Simulation summary

We ran DFT (r2SCAN) on Hf$_6$N$_2$O (space group P$\bar{3}$1m) and found that its unit cell volume (Z = 1) is 137.5 Å³ and its volume per atom is 15.28 Å³.
We ran r2SCAN+U on RbNiCl$_3$ (rubidium nickel chloride) (space group P6$_3$/mmc) and found that its conventional cell volume (10 atoms) is 251.2 Å³.
When Al$_5$P$_2$AsSb$_2$ (space group R3m) is calculated with MACE-MPA-0 (machine-learned potential), the volume of the unit cell (hexagonal axes) is 733.1 Å³ and the number of atoms in the cell is 30.
We ran rev-vdW-DF2 on InAlN$_2$ (space group P2$_1$/m) and found that its volume of the conventional unit cell is 131.2 Å³, its number of formula units Z is 2 and its volume per atom is 16.40 Å³.
We ran MACE-MPA-0+D3(BJ) (machine-learned potential) on MgZnTe2 (space group P3m1) and found that its cell volume V is 124.0 Å³ and its number of atoms in the cell is 4.
When CoBO3 (space group R-3c) is calculated with r2SCAN+U, the volume of the unit cell (hexagonal axes) is 235.2 Å³ and the number of atoms in the cell is 30.
We ran MACE-MPA-0 (machine-learned potential) on AlYAs$_2$ (space group P3m1) and found that its conventional cell volume (Z = 1) is 114.1 Å³.
When NiPt (space group R-3m) is calculated with MACE-MPA-0 (machine-learned potential), the volume of the conventional unit cell (hexagonal axes) is 81.60 Å³ and the number of formula units Z is 3.